Calculated properties

r2SCAN meta-GGA predicts that melilite-type Ba₂ZnGe₂OS₆ has an electric field gradient V_zz at O of 11.1 ×10²¹ V/m², an asymmetry parameter η of the O EFG tensor of 0.63, an O NQCC (absolute value) of 6.85 MHz and a maximum oxygen nuclear quadrupole resonance (NQR) frequency of 1.93 MHz.
r²SCAN+D4 gives LaRu4P12 (Im-3) a formation energy of -0.80 eV/atom.
PET-OMat-S (machine-learned potential) gives HfCuIn (P-62m) (+1.5% biaxial strain in the (0001) plane, other dimensions held) an E(ε) − E(0) of 6.560 meV/atom and an average in-plane stress (σ_xx + σ_yy)/2 (tensile > 0) of 3.708 GPa.
HSE06 hybrid DFT gives barium substituting for titanium in TiO₂ glass (mean over sites) (remark: this method missed its lab check; a learned potential made the glass; only 3 of 6 sites gave a value) a vertical transition level (-2 → -1) relative to the valence band maximum of 0.09 eV and an unrelaxed charge transition level, energy below E_CBM, -2 → -1 in the -2 geometry of 4.15 eV.
r²SCAN+rVV10 predicts that C₂₈H₂₄O₄ (No. 2) has an electron density-of-states effective mass of 5.9 m_0, an electron effective density of states (Nc) at room temperature of 3.6e+20 cm⁻³, an energy offset of the second conduction band from the first of 0.28 eV, an effective hole mass of 15 m_0, an effective hole mass for density of states calculations of 9.3 m_0 and a 300 K effective density of valence-band states N_V of 7.2e+20 cm⁻³.
r2SCAN meta-GGA predicts that a (101̄0) slab of Cs₄BeP₂ (No. 166) (5.2 Å film) has a computed lowest direct band-gap energy E_dir of 0.256 eV.
r2SCAN meta-GGA predicts that NiZn2 (Immm) has a degree of cancellation of the positive thermal expansivity contribution by negative-γ phonon modes at room temperature (r2SCAN meta-GGA) of 0.00 % and a direction-averaged CLTE at room temperature (full QHA with r2SCAN) of 18.8 10⁻⁶/K.
HSE06+D3 predicts that neutral antisite sulfur on the platinum sublattice in HfTiPtS₆ (No. 156) (36-atom cell) has a computed largest gap near E_F of 0.430 eV and a computed energy separation between the highest filled and lowest empty states of 0.400 eV.
r2SCAN meta-GGA gives La₂OS₂ (No. 14) (at 600 K) a median MFP of heat-carrying phonons of 19 nm, a median heat-carrier speed of 2.4 km s⁻¹ and a median phonon scattering time for heat-carrying modes of 7.2 ps.
r²SCAN+rVV10 gives YInGa₂Cl₆ (No. 146) a ΔE_hull of 132 meV/atom, a cohesive energy of 3.64 eV/atom and a density of 3.24 g cm⁻³.
r2SCAN meta-GGA predicts that Cr3Rh4Ir (I4/mmm) has an ω_p of 4.88 eV, a r.m.s. Fermi speed of 4.08 ×10⁵ m/s, a resistivity–mean free path product (ρλ) of 9.02 ×10⁻¹⁶ Ω m², a smallest principal plasma frequency of 3.32 eV, an ω_p,max of 5.50 eV and a resistivity scaling figure of merit ρλ for the best axis of 7.03 ×10⁻¹⁶ Ω m².
r²SCAN+rVV10 gives CuZn(OH)3Cl (P21/m) an effective hole mass for density of states calculations of 5.1 m_0, a 300 K effective density of valence-band states N_V of 2.9e+20 cm⁻³ and an energy separation to the next valence band of the same spin of 0.23 eV.